{"compound": "GaSn", "space_group": "No. 194", "method": "WC", "DOS within ~0.2 eV of EF [states/eV per atom]": 0.420, "average Fermi velocity [10⁵ m/s]": 11.13}
{"compound": "nickeline (NiAs)", "space_group": "P63/mmc", "system": "at 8 GPa", "method": "LDA", "DOS within ~0.2 eV of EF [states/eV per atom]": 0.493, "average Fermi velocity [10⁵ m/s]": 6.201}
{"compound": "TaC2", "space_group": "P6/mmm", "method": "PBE", "DOS within ~0.2 eV of EF [states/eV per atom]": 0.456, "average Fermi velocity [10⁵ m/s]": 7.524}
{"compound": "PbGaSiH", "space_group": "P3m1", "method": "r2SCAN", "remark": "doubtful: it relaxed to a cell whose proportions differ from the given one's by over 8%", "DOS within ~0.2 eV of EF [states/eV per atom]": 0.240, "average Fermi velocity [10⁵ m/s]": 5.546}
{"compound": "(100)-oriented ordered Pt2Ge0.5Si0.5 surface", "space_group": "No. 12", "system": "13.3 Å film", "method": "PBEsol", "DOS within ~0.2 eV of EF [states/eV per atom]": 0.262}
{"compound": "WSiC2", "space_group": "No. 186", "method": "MS2", "DOS within ~0.2 eV of EF [states/eV per atom]": 0.338}
{"compound": "TaVN", "space_group": "P4/nmm", "method": "PBE", "DOS within ~0.2 eV of EF [states/eV per atom]": 0.489}
{"compound": "YGa2", "space_group": "No. 191", "method": "r2SCAN", "DOS within ~0.2 eV of EF [states/eV per atom]": 0.354, "average Fermi velocity [10⁵ m/s]": 6.856, "orientationally averaged unscreened plasma frequency [eV]": 4.781, "basal-plane Drude plasma energy ħω_p [eV]": 5.042, "unscreened plasma frequency along c [eV]": 4.211, "direction-averaged ρλ [10⁻¹⁶ Ω m²]": 15.55}
{"compound": "NiCu3", "space_group": "No. 187", "method": "PBEsol", "DOS within ~0.2 eV of EF [states/eV per atom]": 0.508, "average Fermi velocity [10⁵ m/s]": 5.458, "orientationally averaged unscreened plasma frequency [eV]": 6.393, "basal-plane Drude plasma energy ħω_p [eV]": 6.721, "unscreened plasma frequency along c [eV]": 5.679, "direction-averaged ρλ [10⁻¹⁶ Ω m²]": 7.231}
{"compound": "AgPdMn2As2", "space_group": "P-4m2", "system": "(001) surface, 13.0 Å film", "method": "PBEsol", "remark": "not the ground state", "DOS within ~0.2 eV of EF [states/eV per atom]": 0.438, "spin polarization near the Fermi level [%]": 6.75, "maximum atom-resolved spin moment [μB]": 3.924}
{"compound": "AuGa2", "space_group": "No. 225", "method": "revPBE", "DOS within ~0.2 eV of EF [states/eV per atom]": 0.334, "average Fermi velocity [10⁵ m/s]": 11.59}
{"compound": "TiWN", "space_group": "No. 109", "method": "r2SCAN", "DOS within ~0.2 eV of EF [states/eV per atom]": 0.492, "shear modulus (VRH average) [GPa]": 135.1, "Young's modulus (Voigt–Reuss–Hill average) [GPa]": 348.8, "C11 [GPa]": 517.3, "C12 [GPa]": 166.7, "C13 [GPa]": 186.4}
{"compound": "Nb4Ru2CN", "space_group": "P-3m1", "method": "revPBE", "DOS within ~0.2 eV of EF [states/eV per atom]": 0.670}
{"compound": "AlB2-type yttrium diboride", "system": "at 12 GPa", "method": "PBE", "DOS within ~0.2 eV of EF [states/eV per atom]": 0.324, "average Fermi velocity [10⁵ m/s]": 5.974}
{"compound": "Au2PdSn", "space_group": "P-6m2", "method": "LDA", "DOS within ~0.2 eV of EF [states/eV per atom]": 0.471, "average Fermi velocity [10⁵ m/s]": 6.956}
{"compound": "LaIn", "space_group": "Pm-3m", "system": "on the lattice of YIn", "method": "PBEsol", "DOS within ~0.2 eV of EF [states/eV per atom]": 0.715, "average Fermi velocity [10⁵ m/s]": 3.099, "shear modulus (VRH average) [GPa]": 24.99, "Young's modulus (Voigt–Reuss–Hill average) [GPa]": 68.93, "C11 [GPa]": 102.7, "C12 [GPa]": 91.02}